Calculated properties

| formula | space group | theory | remark | result |
|---|---|---|---|---|
| tungsten niobium vanadium telluride W2NbVTe8 | Imm2, No. 44 | r2SCAN+rVV10 | another spin order may be lower | net magnetic moment 1.96 μB per formula unit |
| Mg4Zn2As2Te3 | R-3m | r2SCAN+rVV10 | - | total magnetic moment per formula unit 0.00 μB |
| Mg2Si2AsP3 | C2, No. 5 | r2SCAN+rVV10 | - | magnetic moment 0.00 μB/formula unit |
| LiBC | I4/mcm | r2SCAN+rVV10 | - | magnetic moment 0.00 μB per formula unit |